Calculated properties

According to r²SCAN + SOC, negative charge carriers (e⁻) in Cd2GeSiAs4 [I-4] (remark: The undoped crystal's own electrons and holes change the coefficient by 10 μV/K or more up to 10¹⁸ per cm³ at 900 K, and the second set's often at heavier doping and lower temperature too. Those values hang on the gap, and on giving electrons and holes the same relaxation time. r2SCAN usually makes a gap too narrow. HSE06 gives these bands a gap of 1.01 eV) has a S (300 K, doping 1e+18 cm⁻³) of -146 μV/K, a S (300 K, doping 1e+19 cm⁻³) of -46 μV/K and a S (300 K, doping 1e+20 cm⁻³) of -51 μV/K.

According to r²SCAN, BaMgAg4Zn2 [R-3m] has a ħω_p of 5.36 eV, a √⟨v_F²⟩ of 7.52 ×10⁵ m/s, a ρ_0λ product of 14.4 ×10⁻¹⁶ Ω m², a min. plasma freq. of 3.71 eV, a largest principal value of ω_p of 6.01 eV and a resistivity–mean free path product along the best axis of 12.0 ×10⁻¹⁶ Ω m².

According to a dielectric-dependent hybrid + SOC, Ba0.5Sr0.5Sn0.5Ti0.5O3/KNbO3 on SrTiO3(001) (remark: this method failed a lab check: barrier for electrons) has an electron barrier from the first layer into the second layer of -2.135 eV.

At the r²SCAN level, TaV2Be16C10 [P4/mmm] shows a net spin moment of 0.0 μB/atom.

At the MACE-MPA-0 (machine-learned potential) level, InFe5S8 [C2/m] shows a bulk modulus B_0 of 62 GPa.

At the r²SCAN + SOC level, p-type transport in PbCN2 [Pnma] shows a S (300 K, doping 1e+18 cm⁻³) of 678 μV/K, a S (300 K, doping 1e+19 cm⁻³) of 480 μV/K, a S (300 K, doping 1e+20 cm⁻³) of 283 μV/K and a S (300 K, doping 1e+21 cm⁻³) of 102 μV/K.

At the r²SCAN level, SrGeO3 [C2/c] (at 600 K) shows a κ_ph ∥ a of 1.2 W/mK, a κ_lat (b axis) of 1.1 W/mK and a κ_lat (c axis) of 1.6 W/mK.

According to r²SCAN, CdGaON [Pca21] has an rms displacement of N along one axis at 0 K of 5.1 pm, an rms displacement of N along one axis at room temperature of 7.4 pm, an rms displacement of O along one axis at 0 K of 5.6 pm, an rms displacement of O along one axis at room temperature of 8.9 pm, an rms displacement of Ga along one axis at 0 K of 3.6 pm and an rms displacement of Ga along one axis at room temperature of 6.8 pm.

At the r²SCAN+U level, MnTi4(PO4)6 [R-3] shows a calculated E_g (direct) of 3.05 eV.

According to r²SCAN, Sc2Rh6P [Fm-3m] has a Sc 3d PDOS at E_F (states/eV/Sc atom) of 0.19, a Rh 4d PDOS at E_F (states/eV/Rh atom) of 1.02 and a P 3p PDOS at E_F (states/eV/P atom) of 0.11.

According to r²SCAN, AgAlS2 [R-3m] has an energy above the hull (EAH) of 57 meV atom⁻¹, a cohesive energy of 3.95 eV atom⁻¹ and a mass density of 4.20 g/cm³. Experimentally, AgAlS2 (chalcopyrite, I-42d) has a density of 3.94 g/cm³.

At the r²SCAN level, YbPt5 [P6/mmm] shows a DOS within ~0.2 eV of E_F of 0.554 states/eV per atom.